DFT results

formula  space group  system  theory  result
GeSi3  I-42d  +1.5% uniaxial strain along [100]  DFT-PBEsol  lowest optical phonon at the zone centre (negative if imaginary) 107.9 cm⁻¹
MgCuAl2  Cmcm  -  DFT-r2SCAN  bulk modulus 87 GPa
HgCd4S5  R3m  interstitial H  the study of a defect in DD-RSH-CAM (with r2SCAN+rVV10's lattice and size correction)  formation energy of interstitial H⁺ at the valence-band top, from H2 gas, by DD-RSH-CAM -0.33 eV
Tl3Mg2US6  C2/m  -  DFT-r2SCAN  mean Bader basin volume (Tl) 28.5 Å³; mean Bader basin volume (Mg) 6.0 Å³; mean Bader basin volume (U) 18.2 Å³; mean Bader basin volume (S) 28.8 Å³
CuGa3As2Se2  P-4m2  Se vacancy, in the growth that favours it most  r2SCAN with HSE06 band edges  formation energy with Fermi level at valence band top (charge -1) 3.22 eV; formation energy with Fermi level at valence band top (charge -2) 3.44 eV
MnInO3  P63cm  -  r2SCAN+U  elastic constant (C11) 244 GPa; elastic constant (C12) 157 GPa; elastic constant (C13) 136 GPa; elastic constant (C33) 321 GPa; elastic constant (C44) 98.7 GPa
K3GdAs2S8  C2/c  -  r2SCAN+rVV10  net magnetic moment 0.50 μB per atom
PdPt2Sb2  R-3m  -  HISS  volume 19.6 Å³ per atom
Sc6MnSn2  P-62m  -  DFT-r2SCAN  nearest neighbours (Sc–Mn) 2.74 Å; nearest neighbours (Sc–Sn) 2.99 Å
Zn3Ga4  R-3  -  DFT-r2SCAN  electrons per atom (filled shells, Zn 3d) 10; band centre from the Fermi level (filled shells, Zn 3d) -7.80 eV; electrons per atom (filled shells, Ga 4s) 1.4; band centre from the Fermi level (filled shells, Ga 4s) -5.76 eV; electrons per atom (filled shells, Ga 4p) 2.4; band centre from the Fermi level (filled shells, Ga 4p) -4.22 eV
BiIrS  P2_13  -  HSE06 with spin–orbit coupling  undoped Seebeck coefficient (600 K) 364 μV/K; undoped Seebeck coefficient (900 K) 247 μV/K
Zr2WZn  P4/mmm  -  DFT-r2SCAN  volume 18.8 Å³ per atom
Rb2USi4O12  P-1  -  DFT-HSE06  theoretical band gap 4.84 eV
CaMg2Ir  Pnma  -  DFT-r2SCAN  theoretical band gap 0.00 eV
Mg2GaO2(BO3)  Pbam  (0 0 1)-oriented surface  DFT-r2SCAN  surface energy 1.90 J/m²
rhombohedral LaCuO3  -  -2% strain applied along the [0001] axis  DFT-PBEsol  density of states within about 0.2 eV of the Fermi level 0.272 states/eV per atom; energy relative to the unstrained cell 3.003 meV/atom; uniaxial stress, positive in tension -4.042 GPa